In₃Nb₅ (Cmmm, no. 65) | PET-MAD-S 1.6 (machine-learned potential) (remark: without LO-TO splitting) | top optical phonon 227 cm-1
Mo3WN2 (Pmm2), +2% uniaxial strain along [001] | DFT (PBEsol) (remark: without LO-TO splitting) | top optical phonon 572 cm-1